monoclinic potassium erbium chloride (K3ErCl6) (P2_1/c, #14) by r²SCAN+rVV10 => bulk modulus (K) 20.1 GPa
monoclinic barium tin sulfide (Ba3Sn2S7) (P2_1/c, #14) by r²SCAN+rVV10 => bulk modulus (K) 33.5 GPa